r2SCAN predicts that Na2GaAlO4 (I-4) has an energy above hull (E_hull) of 13 meV atom⁻¹, a cohesive energy per atom of 4.92 eV atom⁻¹ and a density of 3.44 g/cm^3.